Formula, Symmetry, Functional, Result
ZrNb2Ge, Cmcm, r2SCAN, unit cell volume (Z = 4) 296.6 Å³
NiPt, R-3m, EAM (force field), "unit cell volume (hexagonal axes, Z = 3) 75.93 Å³"